Simulation summary

formula, symmetry, functional, remark, result
GaIn2AlN4, Cm, r²SCAN, -, unit cell volume 209.6 Å³; number of formula units Z 2
Sn2KF5, I4/mmm, r2SCAN+rVV10, -, unit-cell volume 263.0 Å³; number of atoms in the cell 16; volume per atom 16.44 Å³
ordered In0.75Al0.125Ga0.125N, Cm, PBEsol, -, cell volume V 463.1 Å³; number of atoms in the cell 32
Ni8CoFe3, C2/m, PBEsol, -, volume of the conventional unit cell (Z = 2) 254.2 Å³
Au2USi2, I4/mmm, PBEsol, -, volume of the conventional unit cell (10 atoms) 177.8 Å³; volume per atom 17.78 Å³
ZnMgSeS, P3m1, HSE06, -, conventional cell volume 92.08 Å³; number of formula units Z 1; volume per atom 23.02 Å³
AlCa3Sb3, Pnma, r²SCAN, -, unit cell volume 831.3 Å³; number of formula units Z 4
V2P2O7, C2/c, r2SCAN+U, -, cell volume (Z = 4) 492.4 Å³
Au3PdSb4, P-3m1, r²SCAN, -, unit cell volume (Z = 1) 183.8 Å³
Cd2Sr3P4, C2/m, LDA, -, conventional cell volume 416.9 Å³; number of atoms in the cell 18
RuIrGeTi, P4mm, r²SCAN, -, unit cell volume (Z = 1) 57.53 Å³
tellurobismuthite (Bi2Te3), -, r2SCAN+D3(BJ), -, unit cell volume (hexagonal axes) 524.2 Å³; number of atoms in the cell 15
Rh3Ti, Pm-3m, PW91, -, cell volume V (Z = 1) 57.31 Å³; volume per atom 14.33 Å³
Cd2SePo, I-42d, HISS+SOC, -, volume of the conventional unit cell 527.5 Å³; number of formula units Z 4; volume per atom 32.97 Å³
Sr2As, I4/mmm, r2SCAN+rVV10, -, cell volume V 387.6 Å³; number of formula units Z 4
TiNbN2, R3m, PBE, -, cell volume V (hexagonal axes) 155.0 Å³; number of formula units Z 3; volume per atom 12.92 Å³
Zn5Al3P4, Cm, PET-MAD-S 1.6 (machine-learned potential), doubtful: it relaxed to a cell whose proportions differ from the given one's by over 8%, volume of the conventional unit cell (24 atoms) 395.4 Å³; volume per atom 16.47 Å³
YPS, P4/nmm, PET-OMat-S (machine-learned potential), -, conventional cell volume 116.2 Å³; number of formula units Z 2; volume per atom 19.37 Å³
Bi2YAlO6, P4/mmm, PBEsol, -, cell volume V (10 atoms) 131.8 Å³; volume per atom 13.18 Å³
B1 AgF, -, BLYP, -, unit-cell volume 133.8 Å³; number of formula units Z 4
NbSn2, I4/mcm, r2SCAN+rVV10, -, unit-cell volume (Z = 4) 266.5 Å³; volume per atom 22.21 Å³
FeRbSeS, C2/m, r2SCAN+rVV10, -, cell volume (16 atoms) 437.9 Å³
NaMoP2O7, P21/c, r2SCAN+U, -, conventional cell volume 551.3 Å³; number of formula units Z 4
ScY6BN8, P2/m, PBEsol, -, volume of the unit cell 208.3 Å³; number of formula units Z 1; volume per atom 13.02 Å³